Calculated properties

compound; symmetry; method; result
F7 Li1 Ni1 V1; C2; r²SCAN+U; cell volume (40 atoms) 442.8 Å³
Ga2 K1 Pt3; P6/mmm; r²SCAN; "unit cell volume (6 atoms) 110.2 Å³; volume per atom 18.37 Å³"
PbTe2; Pa-3; GGA-PBEsol; "volume of the unit cell 443.7 Å³; number of formula units Z 4"
Al1 O3 Sr1; Pm-3m; WC; "volume of the conventional unit cell 54.72 Å³; number of formula units Z 1"
Al1 Co3 Fe4; Im-3m; r²SCAN; "unit cell volume (16 atoms) 189.0 Å³; volume per atom 11.81 Å³"
Ba1 Mo3 Se3; P63/m; r²SCAN; "volume of the conventional unit cell 318.2 Å³; number of atoms in the cell 14"
Ag1 Al2 Li1 Se8 Sn2; Imm2; r²SCAN+rVV10; unit cell volume (28 atoms) 653.5 Å³
As3 Tl1 Zn4; Amm2; r²SCAN+rVV10; "conventional cell volume 348.5 Å³; number of formula units Z 2"
Cl6 Ga3 Hf6 In1 N6; P-3; r²SCAN+rVV10; "unit cell volume 819.7 Å³; number of formula units Z 2"
Cu1 Se1; Cmcm; GGA-PBE; "unit cell volume 486.6 Å³; number of atoms in the cell 24; volume per atom 20.28 Å³"
I3 In1 Pb1; Cmcm; BEEF-vdW; volume of the unit cell (Z = 4) 896.8 Å³
Mg2HfZr9; P4/mmm; r²SCAN; "unit cell volume 273.0 Å³; number of atoms in the cell 12"
La2RhPdGe4; Amm2; GGA-PBEsol; "unit cell volume 325.2 Å³; number of atoms in the cell 16; volume per atom 20.32 Å³"
hexagonal perovskite Ba3NiIr2O9; -; r²SCAN; "unit cell volume (Z = 2) 406.8 Å³; volume per atom 13.56 Å³"
Ge2 In1 S5 Sc1; P3m1; LDA; "cell volume 358.8 Å³; number of formula units Z 2"
C7H6N4O; P-1; r²SCAN+D3(BJ); "conventional cell volume 361.4 Å³; number of atoms in the cell 36"
Cr1 Mo2 O6 V1; R3; HSE12s; cell volume (hexagonal axes, 30 atoms) 285.1 Å³
C6 Si5 Sn1; P3m1; PET-OMAD-S (machine-learned potential); "unit-cell volume 134.7 Å³; number of atoms in the cell 12"
Cs1 Fe1 O2; Pnma; r²SCAN+U+rVV10; "unit cell volume 296.8 Å³; number of formula units Z 4"
Ag1 Al1 S1 Te1; I212121; rev-vdW-DF2; "cell volume V 414.2 Å³; number of atoms in the cell 16"
Bi1 Br6 Rh1; C2; rVV10; volume of the conventional unit cell (16 atoms) 500.6 Å³
Mo2 W5; C2/m; EAM (force field); "unit-cell volume (Z = 2) 222.3 Å³; volume per atom 15.88 Å³"
Pt4 Si3 Sr2; I-4m2; PET-OMat-S (machine-learned potential); unit cell volume (Z = 2) 357.8 Å³
O8 Sn3 Ti1; C2/m; PET-OMat-S (machine-learned potential); "volume of the conventional unit cell (Z = 2) 291.4 Å³; volume per atom 12.14 Å³"